Calculated properties

Cd4Hg4Te7Se in P3m1 / MACE-MPA-0 (machine-learned potential) / unit-cell volume 575.8 Å³ / number of formula units Z 1
NbW2Se4S2 in R3m, rhombohedral / r2SCAN+rVV10 / unit-cell volume (hexagonal axes) 548.1 Å³ / number of formula units Z 3
rubidium cobalt oxide (RbCoO2) in Ama2, orthorhombic / r2SCAN+U / unit-cell volume 586.2 Å³ / number of atoms in the cell 32 / volume per atom 18.32 Å³
ScCr(BO3)2 in R-3, rhombohedral / r2SCAN+U / unit-cell volume (hexagonal axes) 280.2 Å³ / number of atoms in the cell 30
Na3LiCe2S6 in C2/m / r2SCAN / unit-cell volume 546.2 Å³ / number of atoms in the cell 24
La-Y compound La3Y in P63/mmc, hexagonal / PBE / unit-cell volume (Z = 2) 292.6 Å³
RbCrGeSe2S2 in R3 / r2SCAN / unit-cell volume (hexagonal axes) 1211 Å³ / number of formula units Z 6 / volume per atom 28.84 Å³
ordered ZnSe0.5Te0.5 in P3m1, trigonal / PBEsol / unit-cell volume 100.6 Å³ / number of atoms in the cell 4 / volume per atom 25.16 Å³
GaPaMoO6 in P42nm / r2SCAN / unit-cell volume (Z = 2) 218.0 Å³
K2Mg2SbBi in P4mm, tetragonal / HSE06 / unit-cell volume (Z = 1) 197.0 Å³ / volume per atom 32.83 Å³
Ta4CN3 in P-6m2, hexagonal / r2SCAN+SOC / unit-cell volume 87.31 Å³ / number of formula units Z 1 / volume per atom 10.91 Å³
potassium gallium fluoride (KGaF4) in P4/mmm, tetragonal / r2SCAN (remark: doubtful: two programs disagree under PBEsol) / unit-cell volume 90.31 Å³ / number of atoms in the cell 6
C6H3F3 in C2/c, monoclinic / r2SCAN+D3(BJ)+SOC / unit-cell volume 513.9 Å³ / number of atoms in the cell 48
zirconium niobium magnesium carbide (Zr3NbMg2C2) in P3m1, trigonal / N12 / unit-cell volume 141.1 Å³ / number of formula units Z 1
potassium lutetium telluride (KLuTe2) in P63/mmc, hexagonal / PBEsol / unit-cell volume 265.7 Å³ / number of atoms in the cell 8 / volume per atom 33.21 Å³
Ga3SiCP2N in Pm, monoclinic / PBEsol / unit-cell volume (Z = 1) 119.2 Å³